## TaMn6Ir6 (Cmmm)
r²SCAN results
cell volume V: 742.6 Å³
number of atoms in the cell: 52

## tetragonal MnFeAgAl₃ (#139)
HSE results
remark: doubtful
cell volume V (24 atoms): 353.2 Å³
volume per atom: 14.72 Å³

## tetragonal NaTlGa₂Se₄ (#97)
r²SCAN+rVV10 results
cell volume V (16 atoms): 389.8 Å³

## rhombohedral In₅P₂AsSb₂ (#160)
MACE-MPA-0+D3(BJ) (machine-learned potential) results
cell volume V (hexagonal axes): 894.3 Å³
number of formula units Z: 3

## triclinic Gd₂YAl₃WO₁₂ (#1)
r²SCAN+U results
cell volume V (Z = 1): 208.8 Å³

## trigonal Ta₂₁Os₈C₁₈ (#147)
r²SCAN results
cell volume V (Z = 1): 572.5 Å³

## trigonal Ba₂SrZr₂SnO₉ (#164)
HSE results
cell volume V (15 atoms): 214.3 Å³
volume per atom: 14.29 Å³

## orthorhombic BaYAgSTeSe (#36)
r²SCAN results
cell volume V (24 atoms): 669.2 Å³

## monoclinic La₂CoRuO₆ (#14)
GGA-PBE results
cell volume V: 251.0 Å³
number of formula units Z: 2

## orthorhombic HfZr₃NbC₃N₂ (#44)
GGA-PBEsol results
cell volume V (20 atoms): 238.8 Å³

## MgTa2Se2S2 (Pnnm)
SOGGA results
cell volume V (Z = 2): 262.0 Å³
volume per atom: 18.72 Å³

## Al2InGa5As7Sb (Pm)
MACE-MPA-0+D3(BJ) (machine-learned potential) results
cell volume V: 386.7 Å³
number of formula units Z: 1